Computed values

Ca2Cu [C2/m, monoclinic] by r2SCAN meta-GGA -> energy above hull 0.0 meV/atom, cohesive energy 2.77 eV/atom, states at Fermi level 0.75 per eV per atom, unenhanced Sommerfeld coefficient 5.31 mJ/(mol K²), density 2.61 g/cm³
VPd7 [I4/mmm, tetragonal] by r2SCAN meta-GGA -> energy above hull 10 meV/atom, cohesive energy 4.35 eV/atom, states at Fermi level 1.09 per eV per atom, unenhanced Sommerfeld coefficient 20.56 mJ/(mol K²), density 11.24 g/cm³
Ba6P3O [Cmc21] by r²SCAN+rVV10 -> energy above hull 58 meV/atom, cohesive energy 4.15 eV/atom, states at Fermi level 0.24 per eV per atom, unenhanced Sommerfeld coefficient 5.7 mJ/(mol K²), density 4.29 g/cm³
MnPt4 [C2/m, monoclinic] by r2SCAN meta-GGA -> energy above hull 13 meV/atom, cohesive energy 5.60 eV/atom, states at Fermi level 0.82 per eV per atom, unenhanced Sommerfeld coefficient 9.65 mJ/(mol K²), density 18.42 g/cm³, formation energy with spin-orbit coupling -0.387 eV/atom
ScHf3Ir4 [Pmmm, orthorhombic] by r2SCAN meta-GGA -> energy above hull 68 meV/atom, cohesive energy 7.45 eV/atom, states at Fermi level 0.66 per eV per atom, unenhanced Sommerfeld coefficient 12.40 mJ/(mol K²), density 16.33 g/cm³, formation energy with spin-orbit coupling -0.998 eV/atom
Mg2Pd2In [R-3m, rhombohedral] by r2SCAN meta-GGA -> energy above hull 28 meV/atom, cohesive energy 3.39 eV/atom, states at Fermi level 0.34 per eV per atom, unenhanced Sommerfeld coefficient 4.00 mJ/(mol K²), density 7.22 g/cm³
Y6SiP2Se3 [C2/m] by r2SCAN meta-GGA -> energy above hull 1 meV/atom, cohesive energy 5.53 eV/atom, states at Fermi level 0.30 per eV per atom, unenhanced Sommerfeld coefficient 8.4 mJ/(mol K²), density 4.98 g/cm³
AgMn4O8 [C2/m, monoclinic] by r²SCAN+U -> energy above hull 78 meV/atom, states at Fermi level 0.20 per eV per atom, unenhanced Sommerfeld coefficient 6.0 mJ/(mol K²), density 4.53 g/cm³
ThGeSe [I4/mmm, tetragonal] by r2SCAN meta-GGA -> energy above hull 0.0 meV/atom, cohesive energy 5.57 eV/atom, states at Fermi level 0.16 per eV per atom, unenhanced Sommerfeld coefficient 1.17 mJ/(mol K²), density 8.76 g/cm³, formation energy with spin-orbit coupling -1.446 eV/atom [measured: ThGeSe (phase not stated): density 8.91 g/cm³ (tetragonal, calculated from lattice parameters)]
HfAu6In [C2/m, monoclinic] by r2SCAN meta-GGA -> energy above hull 30 meV/atom, cohesive energy 3.97 eV/atom, states at Fermi level 0.21 per eV per atom, unenhanced Sommerfeld coefficient 3.84 mJ/(mol K²), density 16.83 g/cm³, formation energy with spin-orbit coupling -0.325 eV/atom
Mn7AuN2 [P4/mmm, tetragonal] by r2SCAN meta-GGA -> energy above hull 0.0 meV/atom, cohesive energy 3.97 eV/atom, states at Fermi level 0.28 per eV per atom, unenhanced Sommerfeld coefficient 6.7 mJ/(mol K²), density 7.93 g/cm³, formation energy with spin-orbit coupling -0.421 eV/atom
Sr3Zn4Sn4 [Immm, orthorhombic] by r2SCAN meta-GGA -> energy above hull 21 meV/atom, cohesive energy 2.71 eV/atom, states at Fermi level 0.26 per eV per atom, unenhanced Sommerfeld coefficient 6.8 mJ/(mol K²), density 5.70 g/cm³, formation energy with spin-orbit coupling -0.501 eV/atom